Ru2B3 on GaAs(001) by r²SCAN -> interfacial energy σ 1.49 J/m^2
ZnO(000-1) contacted by Pt5Ga3 by r²SCAN -> interfacial energy σ 1.01 J/m^2
ZnS(110) contacted by TiSi by r²SCAN -> interfacial energy σ 0.86 J/m^2
Be on SiGe(110) by r²SCAN -> interfacial energy σ 1.62 J/m^2
6H-SiC(0001) contacted by Zr by r²SCAN -> interfacial energy σ -0.33 J/m^2
GaAs(100) contacted by Zr2Rh by r²SCAN -> interfacial energy σ -0.44 J/m^2
AlGaN2(000-1) contacted by CoSi2 by r²SCAN -> interfacial energy σ 1.27 J/m^2
AlP(110) contacted by Zr by r²SCAN -> interfacial energy σ -0.90 J/m^2
Ti5Si3 on BeTe(110) by r²SCAN -> interfacial energy σ 1.28 J/m^2
F-terminated diamond(111) contacted by Mo3Si by r²SCAN -> interfacial energy σ -3.07 J/m^2
Si(100) contacted by BaSi, with W segregated at the interface by r²SCAN -> interfacial energy σ 0.89 J/m^2
GaAs(110) contacted by Zr2Si by r²SCAN -> interfacial energy σ 0.43 J/m^2
GaN(10-10) contacted by YAg by r²SCAN -> interfacial energy σ -0.77 J/m^2